First-principles data

compound; theory; remark; DC dielectric constant
amorphous Ge29Sb14Se57; r2SCAN; a learned potential made the glass; 17.970